Simulation summary

CaPtCuSi2 (space group I-4m2) / DFT (r2SCAN) / interband part of Im ε(ω) at a photon energy of 0.5 eV: 52 / interband part of Im ε(ω) at a photon energy of 0.75 eV: 32 / interband part of Im ε(ω) at a photon energy of 1 eV: 27 / interband part of Im ε(ω) at a photon energy of 1.25 eV: 20 / interband part of Im ε(ω) at a photon energy of 1.5 eV: 12 / interband part of Im ε(ω) at a photon energy of 2 eV: 9.3